Al5O3N3 (#25), electron carriers
functional: HSE06 + SOC
thermopower S with 1e+18 carriers/cm³ at 300 K: -421 μV/K
thermopower S with 1e+19 carriers/cm³ at 300 K: -230 μV/K
thermopower S with 1e+20 carriers/cm³ at 300 K: -88 μV/K
thermopower S with 1e+21 carriers/cm³ at 300 K: -35 μV/K

Y2Pd2Pt4B (#139)
functional: r2SCAN meta-GGA
boron electric field gradient (V_zz): 0.87 ×10²¹ V/m²
boron electric field gradient (EFG) asymmetry parameter: 0.00
abs(C_Q) for B: 0.853 MHz
highest ν_NQR(B): 0.427 MHz

LuWO4Cl (#2), electron carriers
functional: r2SCAN + SOC
thermopower S with 1e+18 carriers/cm³ at 900 K: -733 μV/K
thermopower S with 1e+19 carriers/cm³ at 900 K: -534 μV/K
thermopower S with 1e+20 carriers/cm³ at 900 K: -338 μV/K
thermopower S with 1e+21 carriers/cm³ at 900 K: -158 μV/K

TiO2-II, Li(i), in the growth that favours it most
functional: r2SCAN with HSE06 band edges
remark: further charges may be stable
defect formation energy at the valence band maximum (q = +1): -2.88 eV

AgIn3Sb2Te2 (P-4m2), +1% biaxial strain in the (001) plane
functional: PET-OMAD-S+D3(BJ) (machine-learned potential)
frequency of the lowest Γ-point optical mode (negative values denote imaginary frequencies): 31.11 cm^-1

Mn3Fe4 (#139)
functional: r2SCAN meta-GGA
average volume per atom: 12.6 Å³ per atom

Sr2GaSbO6 (#87), v(Sr)
functional: r2SCAN with HSE06 band edges
zero-phonon energy for electron capture at a centre of charge -1: 2.20 eV
relaxation energy for electron capture in charge state -1: 1.04 eV
average phonon energy ⟨ħω⟩ for electron trapping at a defect of charge -1: 54 meV
HR factor S, lower limit (e⁻ capture, charge state -1): 19.2
classical CC-diagram barrier to nonradiative electron trapping by a defect of charge -1: 0.32 eV
luminescence band maximum for radiative capture of an electron by the defect with charge -1: 1.16 eV

Zr2Rh5Si (#55)
functional: r2SCAN meta-GGA
N_4d(E_F) of Zr in states/(eV·Zr atom): 0.15
N_4d(E_F) of Rh in states/(eV·Rh atom): 0.54
N_3p(E_F) of Si in states/(eV·Si atom): 0.14

Ti4C3S (#194)
functional: r2SCAN meta-GGA
plasma energy: 2.07 eV
r.m.s. Fermi speed: 3.19 ×10⁵ m/s
figure of merit ρ_0λ: 38.3 ×10⁻¹⁶ Ω m²
smallest intraband plasma frequency: 2.06 eV
largest principal plasma frequency: 2.10 eV
ρλ along the most favorable axis: 37.9 ×10⁻¹⁶ Ω m²

tetragonal Rb2HgO2(001) with a hexagonal zinc(0001) overlayer
functional: r2SCAN+rVV10
remark: this method failed a lab check: work of separation
W_sep: 0.28 J/m²

ordered ZnS0.6Se0.4 (#44), (010) slab, 9.7 Å film
functional: HLE16
surface electron affinity χ: 4.12 eV

VOF3 (Cmc21)
functional: r2SCAN+rVV10
effective mass of electrons in the layer plane: 2.5 m_e
electron effective mass for density of states calculations: 13 m_e
effective density of states in the conduction band at 300 K: 1.1e+21 cm^-3
spacing of the two lowest CBs: 0.01 eV
effective hole mass: 15 m_e
in-plane hole effective mass m*_h,∥: 12 m_e